Simulation summary

* LaMg$_3$Ir [Pnma, orthorhombic]: r2SCAN+rVV10 net magnetic moment μ 0.00 Bohr magnetons per atom
* BeSi$_2$S [R3m, rhombohedral], (11$\bar{2}$0) face: r2SCAN surface IP 5.14 eV
* C$_9$H$_6$CoN$_8$O$_2$ [C2, monoclinic]: r2SCAN+rVV10 elastic stiffness constant C$_{11}$ 25.2 GPa, elastic stiffness constant C$_{12}$ 17.4 GPa, elastic stiffness constant C$_{13}$ 26.8 GPa, elastic stiffness constant C$_{22}$ 42.9 GPa, elastic stiffness constant C$_{23}$ 33.6 GPa, elastic stiffness constant C$_{33}$ 110 GPa
* Si$_3$C [P$\bar{3}$m1, trigonal], uniaxial strain ∥ [11$\bar{2}$0]: +3%, transverse dimensions constant: PBEsol near-Fermi-level density of states (DOS, window half-width ≈ 0.2 eV) 0.191 states/eV per atom, ΔE vs. the undeformed cell 6.612 meV atom⁻¹, uniaxial stress (+ tensile, − compressive) 4.966 GPa
* Cu2CoSnSe4 [I-42m]: r2SCAN (remark: without LO-TO splitting) ω$_{max}$(Γ) 245 cm⁻¹
* Pb2CoTaO6 [Fm-3m]: r2SCAN E$_{form}$ -1.88 eV atom⁻¹
* Ni$_2$AsS$_2$ [P6$_3$/mmc, hexagonal]: r2SCAN+rVV10 spectral position of the reflectivity minimum 570 nm, dip reflectance 48 %
* MgPd$_4$Pt$_2$ [C2/m, monoclinic]: r2SCAN V$_{zz}$(Mg) -0.25 ×10²¹ V/m², asymmetry parameter of the electric field gradient at Mg 0.42, magnitude of C$_Q$(Mg) 1.20 MHz, highest NQR transition frequency for Mg 0.349 MHz
* C$_{14}$H$_{32}$N$_2$O$_8$P$_2$ [P$\bar{1}$, triclinic]: r2SCAN+rVV10 oxygen 2p occupation number per atom 4.5, normalized first moment of the occupied O 2p projected density of states about the VBM -3.43 eV, nitrogen 2p occupation number per atom 4.2, normalized first moment of the occupied N 2p projected density of states about the VBM -5.27 eV
* K$_2$PbPuCl$_8$ [Pmmm, orthorhombic]: r2SCAN+rVV10 effective valence band density of states (300 K) 9.9e+19 cm⁻³, VB1–VB2 splitting in the spin channel of the VBM 0.00 eV, energy offset to the valence-band maximum of the other spin channel 0.02 eV
* α-BaHf(PO$_4$)$_2$: r2SCAN percentage change in lattice constant a for a volume change of 1% 0.63, percentage b-axis strain at 1% volumetric strain 0.07, per cent change in c-axis length for a unit-cell volume change of 1 per cent 0.28
* K$_2$LiAlP$_2$ [Ibam, orthorhombic]: r2SCAN centre of the most intense infrared absorption band 325 cm⁻¹, intensity of the strongest IR band 1001 km/mol, sum of infrared (IR) band intensities 2270 km/mol, highest longitudinal-optic (LO) polar mode frequency 435 cm⁻¹
* Pnma GeSe(100)/Pnma CuSbS$_2$(001) heterointerface: r2SCAN+rVV10 with HSE06 band edges E$_v$(GeSe) - E$_v$(CuSbS$_2$) 0.735 eV, E$_c$(GeSe) - E$_c$(CuSbS$_2$) 0.427 eV
* K$_5$AuI$_4$ [I4/mmm, tetragonal]: r2SCAN+rVV10 volume 41.7 Å³ per atom
* Cs3GaAs2 [P21/c]: r2SCAN + spin-orbit coupling spin-orbit-induced spin splitting in the valence band 0.00 meV, VB spin-splitting coefficient α 0.00 eV Å, conduction band spin-splitting energy 0.00 meV, k-linear conduction-band spin-splitting coefficient 0.00 eV Å
* monoclinic SrNb$_2$O$_6$, vacancy on the O sublattice, reduced coordinates (0.25, 0.14, 0.37), position 4e: r2SCAN with HSE06 band edges (remark: further charges may be stable) number of unpaired electrons in the +2 charge state 0.00, number of unpaired electrons in the +1 charge state 1